DFT results

- RbLi6(BO3)2F [Pnma, No. 62]: DFT-r2SCAN net moment 0.00 μB per formula unit
- beryllium carbonate (BeCO3) [P4122, No. 91]: r2SCAN+rVV10 net magnetic moment 0.00 μB/formula unit
- CaSbS2Br [Pnma, No. 62]: DFT-r2SCAN magnetic moment per formula unit 0.00 μB
- orthorhombic heptachromium tricarbide: vdW-DF2 total magnetic moment 0.00 μB per formula unit
- iron monoantimonide (FeSb) [P63/mmc, No. 194]: DFT (LDA) (remark: other calculations of this phase find no net moment) net magnetic moment 1.03 μB/formula unit
- K2VAs2 [Ibam, No. 72]: DFT-r2SCAN total magnetic moment per formula unit 0.00 μB
- UAu2Si2 [I4/mmm]: optB88-vdW total spin moment 0.00 μB/formula unit
- CsMnVO4 [P63, No. 173]: r2SCAN+U magnetic moment 0.00 μB/formula unit
- MoFeGa2Ge2 [P-4m2]: DFT-r2SCAN (remark: another spin order may be lower) net moment per formula unit 2.77 μB
- PaNiAg4 [Cmcm, No. 63]: DFT-r2SCAN (remark: the magnetic order is undecided) net moment per formula unit 0.59 μB
- Fe2Ir [C2/m, No. 12]: r2SCAN+rVV10 total spin moment 6.44 μB per formula unit
- Mn4S5O3 [Pm, No. 6]: DFT-PBE (remark: not the ground state) net magnetic moment 11.36 μB per formula unit